r2SCAN+rVV10 gives BaHgGa2Cl8 in R-3 a hole mass (in the ab plane) of 6.3 m_e.
r2SCAN+rVV10 gives C$_{15}$H$_{9}$F$_{5}$N$_{2}$O$_{3}$ in P-1 a hole mass (along a) of 1.1 m_e and a hole mass (along [01−1]) of 8.9 m_e.
DFT-r2SCAN predicts that KGdTe$_{2}$O$_{8}$ in Cmcm has a hole mass (along a) of 1.3 m_e, a hole mass (along b) of 2.4 m_e and a hole mass (along c) of 8.8 m_e.
r2SCAN+rVV10 predicts that CsYGeSe$_{3}$ in P2$_{1}$/m has a hole mass (along b) of 0.44 m_e, a hole mass (along [101]) of 1.1 m_e and a hole mass (at 13° from [10−1]) of 22 m_e.
DFT-r2SCAN predicts that NaMgBr2Cl in Cmcm has a hole mass (along c) of 1.3 m_e, a hole mass (along b) of 1.7 m_e and a hole mass (along a) of 4.2 m_e.
r2SCAN+rVV10 predicts that Ga$_{2}$AtBr in C2/m has a hole mass (along b) of 0.085 m_e, a hole mass (along a) of 1.4 m_e and a hole mass (normal to the ab plane) of 14 m_e.
DFT-r2SCAN predicts that TlNdAg$_{2}$S$_{3}$ in Pnma has a hole mass (along b) of 0.70 m_e, a hole mass (along a) of 1.5 m_e and a hole mass (along c) of 2.4 m_e.
DFT-r2SCAN gives SnGeO$_{3}$ in C2/c a hole mass (at 15° from c) of 0.76 m_e, a hole mass (along b) of 1.3 m_e and a hole mass (at 15° from the normal to the bc plane) of 1.4 m_e.
r2SCAN+rVV10 gives C$_{15}$H$_{6}$F$_{4}$INO in P2$_{1}$ a hole mass (along a) of 7.1 m_e and a hole mass (along b) of 7.3 m_e.
DFT-r2SCAN gives RbZnBe$_{3}$F$_{9}$ in P-6c2 a hole mass (along c) of 6.7 m_e.
r2SCAN+U gives Cu$_{3}$Ni(OH)$_{6}$Br$_{2}$ in R-3m a hole mass (in the ab plane) of 4.7 m_e and a hole mass (along c) of 5.2 m_e.
r2SCAN+rVV10 gives C14H8N4S6 in P-1 a hole mass (at 4° from a) of 0.91 m_e and a hole mass (at 6° from the normal to the ac plane) of 5.9 m_e.
r2SCAN+rVV10 predicts that C16H10CdN4O4S2 in P-1 has a hole mass (at 4° from b) of 2.7 m_e, a hole mass (at 5° from the normal to the ab plane) of 26 m_e and a hole mass (at 8° from the normal to the bc plane) of 39 m_e.
r2SCAN+rVV10 gives C$_{8}$H$_{20}$F$_{4}$O$_{4}$Te in P2$_{1}$ a hole mass (along b) of 7.7 m_e, a hole mass (at 7° from the normal to the bc plane) of 16 m_e and a hole mass (at 7° from c) of 40 m_e.
DFT-r2SCAN gives Bi$_{24}$O$_{33}$(AsO$_{4}$)$_{2}$ in P222 a hole mass (along b) of 0.61 m_e and a hole mass (along a) of 6.0 m_e.
r2SCAN+rVV10 predicts that CaMgAsBr in R-3m has a hole mass (in the ab plane) of 0.82 m_e.